Computed values

## Pnnm RuAs2(101) on C2/c Li3TaO4(001)
r2SCAN+rVV10 results
interface separation energy: 0.73 J m-2
shortest distance across the interface: 1.94 Å
potential step due to the interface dipole: 0.97 eV

## trigonal SrMg2As2 (0001)/cubic CdTe (111)B
r2SCAN+rVV10 results
interface separation energy: 0.91 J m-2
shortest distance across the interface: 2.51 Å
potential step due to the interface dipole: 0.19 eV

## fcc Cu (111)/rock-salt MgO (100)
r2SCAN+rVV10 results
remark: this method failed a lab check: work of separation
interface separation energy: 0.781 J m-2

## Pt (001) in contact with CdF2 (110)
r2SCAN+rVV10 results
remark: this method failed a lab check: a work of adhesion's change between two substrates
work of interfacial separation per unit area: 1.06 J m-2
metal–substrate work of adhesion W_a (not exceeding 2σ_metal): 1.06 J m-2
Young's contact angle: 125 degrees

## orthorhombic Sr2SnS4 (100)/tetragonal Ba3SiO5 (112)
r2SCAN+rVV10 results
interface separation energy: 1.10 J m-2
shortest distance across the interface: 2.38 Å
potential step due to the interface dipole: 1.25 eV

## α-Nd2S3 (101)/cubic BaSnO3 (110)
r2SCAN+rVV10 results
interface separation energy: 1.23 J m-2
shortest distance across the interface: 2.33 Å
potential step due to the interface dipole: -0.173 eV

## tetragonal Ta2Ni (101)/cubic LaMg (100), lattice match 2
r2SCAN+rVV10 results
interface separation energy: 3.24 J m-2
shortest distance across the interface: 2.60 Å
contact potential: 1.49 eV

## tetragonal Zr3Ge (110)/hexagonal MoS2 (0001)
r2SCAN+rVV10 results
remark: this method failed a lab check: work of separation
interface separation energy: 2.56 J m-2

## P63mc BeO(10-10) on P6322 BaAl2O4(10-10), fit 2
r2SCAN+rVV10 results
interface separation energy: 1.77 J m-2
shortest distance across the interface: 1.62 Å
potential step due to the interface dipole: 2.33 eV

## P63/mmc Zn(0001) on Fm-3m HfN(100)
r2SCAN+rVV10 results
interface separation energy: 1.62 J m-2
shortest distance across the interface: 2.52 Å
contact potential: 2.17 eV

## C15 YRh2 (110)/cubic LuRh2 (110), lattice match 3
r2SCAN+rVV10 results
interface separation energy: 4.62 J m-2
shortest distance across the interface: 2.60 Å
contact potential: -0.123 eV

## P63mc ZnO(10-10) on 4H SiC(11-20)
r2SCAN+rVV10 results
interface separation work (W_sep): 2.80 J m-2
minimum film–substrate interatomic distance: 1.70 Å
interface dipole barrier: -1.38 eV

## Ia-3 La2O3(110) on P-4m2 InGaP2(112) [zincblende (110)]
r2SCAN+rVV10 results
interface separation energy: 1.37 J m-2
shortest distance across the interface: 1.91 Å
potential step due to the interface dipole: -2.98 eV

## orthorhombic HfSi2 (010)/tetragonal HfO2 (001)
r2SCAN+rVV10 results
remark: this method failed a lab check: work of separation
interface separation energy: 2.50 J m-2

## cubic YNiBi (110)/hexagonal MoTe2 (0001)
r2SCAN+rVV10 results
interface separation energy: 0.71 J m-2
shortest distance across the interface: 2.54 Å
potential step due to the interface dipole: -0.51 eV

## orthorhombic Ag2BaSnSe4 (001)/tetragonal ZnGa2S4 (100)
r2SCAN+rVV10 results
interface separation energy: 0.17 J m-2
shortest distance across the interface: 2.85 Å
potential step due to the interface dipole: 0.24 eV

## β-Lu2Si2O7 (010)/monoclinic Y2Si2O7 (010), lattice match 2
r2SCAN+rVV10 results
interface separation energy: 3.30 J m-2
shortest distance across the interface: 2.18 Å
potential step due to the interface dipole: 0.358 eV

## tetragonal ZnSiAs2 (110)/tetragonal CuInS2 (110)
r2SCAN+rVV10 results
interface separation work (W_sep): 1.55 J m-2
minimum film–substrate interatomic distance: 2.21 Å
interface dipole barrier: 0.05 eV

## Cmcm NiB(010) on Pm-3m Ca3SnO(100), fit 3
r2SCAN+rVV10 results
remark: this method failed a lab check: work of separation
interface separation energy: 1.21 J m-2

## cubic BAs (110)/tetragonal AgTaF6 (102)
r2SCAN+rVV10 results
interface separation energy: 0.623 J m-2
shortest distance across the interface: 1.49 Å
potential step due to the interface dipole: -0.325 eV

## rock-salt LiF (100)/cubic BaSnO3 (100)
r2SCAN+rVV10 results
interface separation energy: 1.34 J m-2
shortest distance across the interface: 2.11 Å
potential step due to the interface dipole: -0.301 eV

## rhombohedral AlF3 (11-20)/orthorhombic BaZnF4 (010)
r2SCAN+rVV10 results
interface separation energy: 0.916 J m-2
shortest distance across the interface: 1.89 Å
potential step due to the interface dipole: 4.63 eV

## cubic LiCl (100)/tetragonal Ba2ZrO4 (001)
r2SCAN+rVV10 results
interface separation energy: 0.757 J m-2
shortest distance across the interface: 1.86 Å
potential step due to the interface dipole: 2.82 eV

## tetragonal CuBSe2 (110)/rhombohedral Bi2Te2Se (0001)
r2SCAN+rVV10 results
interface separation energy: 0.246 J m-2
shortest distance across the interface: 3.45 Å
potential step due to the interface dipole: -0.0443 eV

## hexagonal InN (11-20)/trigonal BaMg2P2 (10-11)
r2SCAN+rVV10 results
interface separation energy: 1.39 J m-2
shortest distance across the interface: 2.00 Å
potential step due to the interface dipole: 1.57 eV

## Fm-3m Al(111) on P6222 TaGe2(0001)
r2SCAN+rVV10 results
interface separation energy: 2.93 J m-2
shortest distance across the interface: 2.73 Å
contact potential: -0.373 eV

## orthorhombic BaPbO3 (001)/cubic SrZrO3 (110)
r2SCAN+rVV10 results
interface separation energy: 2.77 J m-2
shortest distance across the interface: 2.08 Å
potential step due to the interface dipole: 0.247 eV

## Fm-3m HfB12(111) on P-3m1 PtTe2(0001)
r2SCAN+rVV10 results
interface separation energy: 0.94 J m-2
shortest distance across the interface: 2.28 Å
contact potential: 1.20 eV

## trigonal CaZn2As2 (0001)/rhombohedral CdCN2 (01-12)
r2SCAN+rVV10 results
interface separation energy: 0.79 J m-2
shortest distance across the interface: 2.10 Å
potential step due to the interface dipole: 0.83 eV

## rhombohedral Al2O3 (0001)/orthorhombic PtF4 (100)
r2SCAN+rVV10 results
interface separation energy: 0.94 J m-2
shortest distance across the interface: 1.81 Å
potential step due to the interface dipole: -3.02 eV

## orthorhombic Sr2Ta2O7 (010)/orthorhombic LaCrO3 (100)
r2SCAN+rVV10 results
interface separation energy: 1.16 J m-2
shortest distance across the interface: 2.37 Å
potential step due to the interface dipole: -1.57 eV

## cubic Ti2C (100)/cubic TaN (100)
r2SCAN+rVV10 results
interface separation energy: 4.80 J m-2
shortest distance across the interface: 2.01 Å
contact potential: 0.749 eV